Calculations on Cs-I with r2SCAN yield a unit cell volume (2 atoms) of 246.7 Å³. With r2SCAN, we obtain for Ba4 Ga4 K1 Mg4 Na3 Se16 (space group I-4, #82) a unit cell volume of 1786 Å³ and a number of formula units Z of 2. With MEAM (force field), we obtain for Co6 Fe1 Mn1 (space group P4/mmm, #123) a unit cell volume of 89.95 Å³ and a number of formula units Z of 1. Calculations on MgAu5Cu4 (space group P4/mmm) with PBEsol yield a unit cell volume (Z = 1) of 147.7 Å³ and a volume per atom of 14.77 Å³.